Simulation summary

According to BLYP, the L11 NiCu(11-20) surface in R-3m, no. 166 (3.7 Å thin film) (remark: doubtful: it includes the strain energy of another functional's geometry) has a surface energy of 1.7 J m-2.